Computed values

Within r2SCAN+rVV10, GaSiTe3 (P-31m) is found to have a conduction-band effective mass of 0.34 m₀.